Compound	Space group	System	Method	Result	measured
monoclinic Y$_{6}$GeP$_{2}$Se$_{3}$	C2/m	-	r2SCAN	number of electrons in occupied 4d states per Y atom 2.0; number of electrons in occupied 4s states per Ge atom 1.3; centroid of the occupied Ge 4s PDOS (E$_{F}$ = 0) -8.44 eV; number of electrons in occupied 4p states per Ge atom 3.3; centroid of the occupied Ge 4p PDOS (E$_{F}$ = 0) -1.91 eV; number of electrons in occupied 3p states per P atom 4.0	-
orthorhombic Si$_{2}$N$_{2}$O (010)/rhombohedral YOF (0001) interface	-	-	r²SCAN+rVV10 with HSE06 band edges	valence band lineup (Si$_{2}$N$_{2}$O measured from YOF) 1.52 eV; conduction band lineup (Si$_{2}$N$_{2}$O measured from YOF) 1.52 eV	-
triclinic Tl$_{2}$Mn(H$_{2}$P$_{2}$O$_{7}$)$_{2}$·2H$_{2}$O	P-1	-	r²SCAN+U	bulk-to-shear modulus ratio 2.14; compressional wave velocity 3.17 km s⁻¹; v$_{t}$ 1.70 km s⁻¹; mean sound velocity v$_{m}$ 1.90 km s⁻¹; Debye temperature 245 K; minimal lattice thermal conductivity (k$_{min}$) 0.69 W/m·K	-
hexagonal Y$_{2}$AgCuO$_{4}$	P-6m2	-	r2SCAN	highest linear electro-optical (Pockels) coefficient 0.45 pm/V; (n³r)_max 4.69 pm/V; maximum electro-optic figure of merit n³r/ε (ε along the field) 0.42 pm/V	-
monoclinic Ca$_{2}$SnMoO$_{6}$	P2$_{1}$/c	-	r2SCAN	single-axis rms displacement u$_{rms}$ (Ca, 298 K) 0.082 Å; single-axis rms displacement u$_{rms}$ (Sn, 298 K) 0.055 Å; single-axis rms displacement u$_{rms}$ (Mo, 298 K) 0.055 Å; single-axis rms displacement u$_{rms}$ (O, 298 K) 0.082 Å	-
monoclinic Ba$_{2}$Pd$_{2}$Ag	C2/c	in the Sr$_{2}$Pd$_{2}$Ag lattice	PBEsol	average distance from each atom to its closest neighbor 2.869 Å; average Ba-site bond length (15 nearest neighbors) 3.438 Å	-
TiAu5	Cmmm	at 15 GPa	CHGNet 0.3.0 (machine-learned potential)	softest optical mode frequency at q = 0 (negative if unstable) 61.10 cm-1	-
monoclinic Y$_{6}$BiSb$_{3}$As$_{2}$	C2/m	-	r²SCAN+rVV10	elastic modulus c$_{44}$ 71.2 GPa; elastic modulus c$_{55}$ 37.7 GPa; elastic modulus c$_{66}$ 34.2 GPa; elastic modulus c$_{15}$ 17.1 GPa; elastic modulus c$_{25}$ -9.1 GPa; elastic modulus c$_{35}$ -7.9 GPa	-
cubic AuIn$_{2}$	Fm-3m	-	r²SCAN0	formation energy from the elements -0.34 eV/atom	formation enthalpy -18 kcal/mol, or -0.26 eV/atom (298.15 K)
orthorhombic AmTaO$_{2}$N	Ama2	-	r2SCAN	nearest-neighbour bond length d(Ta–N) 1.97 Å; nearest-neighbour bond length d(Ta–O) 2.01 Å; nearest-neighbour bond length d(Am–O) 2.51 Å	-
tetragonal Hf$_{2}$Pd$_{2}$InSb	I-42d	-	r2SCAN	highest longitudinal piezoelectric constant e 0.13 C m⁻²; longitudinal d$_{max}$ 0.9 pC/N; largest shear piezoelectric strain coefficient 1.7 pC/N; abs(d$_{h}$) 0.0 pC/N; maximum longitudinal piezoelectric voltage coefficient g$_{33}$* 4.7 mV m/N; maximum k_t² 0.0 %	-
orthorhombic YNbRh$_{2}$Sb$_{2}$	Pmn2$_{1}$	hole transport	HSE06 + SOC	thermoelectric power (TEP) at 900 K with doping of 1e+18 per cubic centimetre 616 uV/K; thermoelectric power (TEP) at 900 K with doping of 1e+19 per cubic centimetre 470 uV/K; thermoelectric power (TEP) at 900 K with doping of 1e+20 per cubic centimetre 280 uV/K; thermoelectric power (TEP) at 900 K with doping of 1e+21 per cubic centimetre 138 uV/K	-